CsRu4As3 [P4/mmm]; r²SCAN+rVV10; unit cell volume: 165.9 Å³; number of formula units Z: 1
Sr3MgIn [Cmcm]; r²SCAN; unit cell volume: 775.8 Å³; number of atoms in the cell: 20; volume per atom: 38.79 Å³
Ge2P2Te [P-3m1]; PBE+D3(BJ); unit cell volume: 112.5 Å³; number of formula units Z: 1
La2PdN2 [I4/mmm]; SevenNet-l3i5 (machine-learned potential); unit cell volume (10 atoms): 183.5 Å³